{"formula": "Zn3B7O13F", "sg": "R3c, #161", "xc": "DFT-r2SCAN", "root-mean-square displacement of Zn along one axis at 298 K [Å]": 0.076, "root-mean-square displacement of B along one axis at 298 K [Å]": 0.062, "root-mean-square displacement of O along one axis at 298 K [Å]": 0.065, "root-mean-square displacement of F along one axis at 298 K [Å]": 0.097}
{"formula": "Y2TeS2", "sg": "Immm, #71", "xc": "r2SCAN+rVV10", "root-mean-square displacement of Y along one axis at 298 K [Å]": 0.092, "root-mean-square displacement of Te along one axis at 298 K [Å]": 0.189, "root-mean-square displacement of S along one axis at 298 K [Å]": 0.095}
{"formula": "MgHf2O5", "sg": "Cmcm, #63", "xc": "DFT-r2SCAN", "root-mean-square displacement of Mg along one axis at 298 K [Å]": 0.077, "root-mean-square displacement of Hf along one axis at 298 K [Å]": 0.058, "root-mean-square displacement of O along one axis at 298 K [Å]": 0.081}
{"formula": "Zr6FeGa2", "sg": "P-62m, #189", "xc": "DFT-r2SCAN", "root-mean-square displacement of Zr along one axis at 298 K [Å]": 0.083, "root-mean-square displacement of Fe along one axis at 298 K [Å]": 0.090, "root-mean-square displacement of Ga along one axis at 298 K [Å]": 0.095}